formula, space group, case, theory, result
CsCl₂(110) surface, I4/mmm, thickness t = 10.0 Å, HSE12s, calculated VBM–CBM gap 4.16 eV
P6₃/mmc CuScO₂(11-22) on top of I-42d ZnCN₂(110), -, -, r2SCAN+rVV10, work of separation (WoS) 1.36 J/m^2; minimum distance across the interface d_min 1.89 Å; interface dipole barrier -0.98 eV
Y₂Pd₃AlSi₄, P-4m2, -, r2SCAN, intraband plasma frequency 4.13 eV; root-mean-square Fermi velocity 6.33 ×10⁵ m/s; resistivity–mean free path product (ρλ) 20.1 ×10⁻¹⁶ Ω m²; lowest plasma frequency ω_p 2.61 eV; max. plasma freq. 4.72 eV; electrical resistivity times electron mean free path (ρ·λ) for transport along the best axis 16.2 ×10⁻¹⁶ Ω m²
RhUS₃, Pnma, -, r2SCAN, total magnetic moment per atom 0.00 μB/atom